Simulation summary

formula & space group & theory & volume of the conventional unit cell (hexagonal axes) [Å³] & number of formula units Z \\
\hline
rhombohedral Cu3Bi & R-3m, #166 & PET-OMAD-S (machine-learned potential) & 553.5 & 9 \\